Na6O5PI (F-43m)
functional: r2SCAN shifted to the HSE06 gap
threshold energy for direct absorption of 10 per micrometer: 6.19 eV
optical absorption coefficient for vertical transitions at a wavelength of 589 nm: 0.00 per μm
maximum theoretical PV efficiency for a 0.5-micrometer-thick absorber (direct absorption only): 0.0 %

Pb7S3Se3Te (Cm), neutral selenium monovacancy (V(Se)) (site 2 of 3), 42-atom cell
functional: HSE06
calculated widest band gap in the vicinity of the Fermi level: 0.815 eV
calculated ε(lowest unoccupied) − ε(highest occupied): 0.815 eV

Cu5O2(AsO4)2 (P-1), (001) surface, ending in Cu over O, from the bulk band edges
functional: HSE06
surface IP: 7.37 eV

amorphous Nb28.57O71.43, copper interstitial (Cu(i)), mean over sites
functional: HSE06
remark: this method missed its lab check; a learned potential made the glass; only 1 of 6 sites gave a value
vertical defect level above Ev, charge state 0 to +1: 2.87 eV
E_CBM − ε_vert(0→+1): 1.43 eV

Zr3Cs2Te6 (C2/m)
functional: r²SCAN
bulk elastic modulus: 29 GPa

NiCl6F2 (C2/m)
functional: r2SCAN+U+rVV10
closest Ni–F contact distance: 1.94 Å
nearest-neighbour Cl–Cl distance: 2.00 Å
closest Ni–Cl contact distance: 2.45 Å

AlTi8Ge2 (C2/m)
functional: r²SCAN
net spin moment: 0.00 μB per atom

Ba3SrSc2Ta2O12 (Pn-3m), (211) surface
functional: r²SCAN
E_surf: 1.55 J m⁻²

Pd(110)/1L GaS contact
functional: r2SCAN+rVV10
unrelaxed interfacial cleavage energy: 1.28 J m⁻²
interface distance d: 2.07 Å
work function Φ of the contact: 4.77 eV

Cr2GeVS6 (R3)
functional: r²SCAN
magnitude of CQ(V): 0.864 MHz
highest nuclear quadrupole resonance frequency of vanadium: 0.178 MHz

CdTlF3 (R3c)
functional: r²SCAN
ΔEf: -2.26 eV per atom

MgB2GeO6 (R-3)
functional: PBEsol
calculated minimum vertical band gap: 4.617 eV

Cu0.25Ag0.75InSe2 (I-42d), randomly substituted solid solution
functional: r2SCAN+rVV10
ΔEf: -0.50 eV per atom

CuAlGeSe4 (I-4)
functional: r2SCAN shifted to the HSE06 gap
calculated absorption onset relative to the band gap: 0.07 eV
threshold energy for direct absorption of 10 per micrometer: 2.47 eV
optical absorption coefficient for vertical transitions at a wavelength of 589 nm: 0.63 per μm
maximum theoretical PV efficiency for a 0.5-micrometer-thick absorber (direct absorption only): 19.2 %

Na2PtSe2 (Cmc21), Fe on Pt's site
functional: r2SCAN with HSE06 band edges
E_ZPL (electron capture, initial charge +1): 1.34 eV
Franck-Condon shift dFC for capture of an electron by a center of charge +1: 0.39 eV
mean phonon energy ħω for electron capture at q = +1: 22 meV
Huang–Rhys factor (lower bound) for electron capture in the +1 charge state: 17.4
classical barrier for nonradiative electron capture in the +1 charge state: 0.58 eV
peak photon energy emitted if electron capture by the +1 charge state is radiative: 0.95 eV

Al10MgO16 (R3m), p-type transport
functional: HSE06 + SOC
remark: The holes are so heavy that they may hop rather than move in bands, which the calculation assumes
Seebeck coefficient at 900 K and a carrier concentration of 1e+18 cm⁻³: 812 uV/K
Seebeck coefficient at 900 K and a carrier concentration of 1e+19 cm⁻³: 613 uV/K
Seebeck coefficient at 900 K and a carrier concentration of 1e+20 cm⁻³: 415 uV/K
Seebeck coefficient at 900 K and a carrier concentration of 1e+21 cm⁻³: 215 uV/K